Task: estimate the HSE06+MBD-FI (on r2SCAN+rVV10's structures) result for rhombohedral O<sub>3</sub>Sn<sub>2</sub> [R-3] (scheme: MBD-FI, parts: layers).
Answer: E<sub>exf</sub> (HSE06+MBD-FI) 13.4 meV Å⁻²